Crystal & Space group & Theory & Remark & Formation energy from the elements [eV per atom] \\
\hline
La₂Ni₃Ge & P6̄m2 & PBEsol & - & -0.5 \\
La₆PSe₂S₃ & C2/m & r2SCAN+rVV10 & - & -2.3 \\
ordered In₀.₈Al₀.₂N & P2₁ & r2SCAN & - & -0.4 \\
Li₅Cu₂Ni₃O₁₀ & P1̄ & r2SCAN & - & -1.4 \\
Sc₄Zr₅ & R3̄m & r2SCAN & - & 0.0 \\
Rb₅Te₂I₂ & Cmce & r2SCAN+rVV10 & - & -1.4 \\
Y3Cu & P4/mmm & MS2 & - & -0.1 \\
Nb₂WB₆ & R3̄m & LDA & - & -0.6 \\
Cu3In2GaSe6 & C2 & rMS-RPBEl & doubtful: it includes the strain energy of another functional's geometry & -0.4 \\
LaAc₂NpO₈ & P2/m & r2SCAN & - & -3.4 \\
Cs₂Bi₂O₅ & P1 & HSE06 & - & -1.2 \\
La5AlTe4 & I4/m & r2SCAN+rVV10 & - & -1.6 \\